First-principles data

CaCu5 (space group P6/mmm) | DFT (r2SCAN) | shear elastic modulus: 45 GPa | tensile modulus: 117 GPa